First-principles data

## NiCoZrHf (Amm2, orthorhombic), +2% biaxial strain in the (001) plane
PET-OMat-S (machine-learned potential) results
lowest zone-centre optic mode frequency (negative when imaginary): 113.3 cm^-1

## In2ZnPd3 (P4/mmm, tetragonal)
r2SCAN results
4d orbital population per Pd atom (occupied states): 9.4
occupied Pd 4d band centre relative to EF: -3.30 eV
3d orbital population per Zn atom (occupied states): 10
occupied Zn 3d band centre relative to EF: -7.44 eV
5s orbital population per In atom (occupied states): 1.0
occupied In 5s band centre relative to EF: -6.82 eV